First-principles data

| Compound | Space group | Case | Theory | Remark | Result |
|---|---|---|---|---|---|
| tetragonal Ag1 Al3 Sc4 | P4/mmm, no. 123 | - | DFT-r2SCAN | - | width of hyperbolic range 0.00 eV; mean interband ε2 from 800 to 2500 nm 31 |
| tetragonal Cl4 Tl2 V1 | I4/mmm, no. 139 | - | r²SCAN+U+rVV10 | - | volume 27 Å³/atom |
| Rb2AcBiSe4 | P2/m | - | r²SCAN+rVV10 | - | mean Bader basin volume (Rb) 29.2 Å³; mean Bader basin volume (Bi) 25.0 Å³; mean Bader basin volume (Ac) 25.8 Å³; mean Bader basin volume (Se) 40.3 Å³ |
| rhombohedral perovskite KNbO3 | - | - | DFT-r2SCAN | signs depend on the cell's orientation | ions' part of the Pockels coefficient (r33) -27.1 pm/V; ions' part of the Pockels coefficient (r51) -25.0 pm/V; ions' part of the Pockels coefficient (r13) -14.8 pm/V; ions' part of the Pockels coefficient (r22) 10.3 pm/V |
| tetragonal Au3 Ti4 W1 | P4/mmm, no. 123 | - | DFT-r2SCAN | - | field gradient Vzz (W) 32.1 ×10²¹ V/m²; field gradient's asymmetry (W) 0.00 |
| MoNi4Pd2Zn | P-4m2 | - | MACE-MPA-0 (machine-learned potential) | - | elastic constant C44 95.29 GPa; Poisson's ratio (Hill average) 0.307; longitudinal speed of sound in a polycrystal 5.358 km/s; transverse speed of sound in a polycrystal 2.826 km/s; elastic Debye temperature 401.2 K |
| I41/amd YSi2(001) on I4/mmm MoSi2(001) | - | - | r²SCAN+rVV10 | - | work of separation 2.21 J/m²; shortest distance across 2.21 Å; contact potential -0.00537 eV |
| monoclinic Cl2 Hf1 I2 | P2/c, no. 13 | - | r²SCAN+rVV10 | - | energy of formation -1.6 eV/atom |
| orthorhombic Ba11 Ga1 Sb9 | Iba2, no. 45 | 121Sb Mössbauer spectrum | r²SCAN+rVV10 | - | mean isomer shift against InSb 0.68 mm/s |
| Sr2Bi2O2Te3 | C2/m | - | r²SCAN+rVV10 | - | elastic constant (C11) 46.3 GPa; elastic constant (C12) 25.6 GPa; elastic constant (C13) 25.6 GPa; elastic constant (C22) 82.7 GPa; elastic constant (C23) 18.6 GPa; elastic constant (C33) 79.7 GPa |
| triclinic O13 Si4 V2 | P1, no. 1 | neutral Va(O) | DFT-r2SCAN | - | change of the net moment by a vacancy 2 μB |
| monoclinic AlNbO4 | C2/m, no. 12 | H(i) | r²SCAN with HSE06 band edges | - | zero phonon line (hole capture at charge 0) 3.68 eV; relaxation energy (hole capture at charge 0) 0.91 eV; mean phonon energy (hole capture at charge 0) 90 meV; lower bound on the Huang Rhys factor (hole capture at charge 0) 10.1; classical barrier to nonradiative capture (hole capture at charge 0) 2.11 eV; emission peak if radiative (hole capture at charge 0) 2.77 eV |
| beta-NaVO3 | - | - | DFT-r2SCAN | - | gap slope with pressure 43.3 meV/GPa; theoretical gap slope with log volume -1.19 eV; theoretical least direct gap slope with log volume -1.10 eV; hydrostatic bulk modulus 27.6 GPa |
| tetragonal Bi1 In1 Pd2 Ti2 | I-42d, no. 122 | - | r²SCAN shifted to the HSE06 gap | - | refractive index at 589 nm (across c) 4.39; refractive index at 589 nm (along c) 4.44 |
| trigonal In1 Pd2 S3 | P-3m1, no. 164 | - | DFT-r2SCAN | - | interband ε2 (0.5 eV) 71; interband ε2 (0.75 eV) 28; interband ε2 (1 eV) 23; interband ε2 (1.25 eV) 16; interband ε2 (1.5 eV) 10; interband ε2 (2 eV) 12 |
| Sr3La(CN2)2F5 | Cm | - | DFT-r2SCAN | - | mean on site force constant (Sr) 121 N/m; mean on site force constant (La) 196 N/m; mean on site force constant (C) 865 N/m; mean on site force constant (N) 479 N/m; mean on site force constant (F) 82 N/m |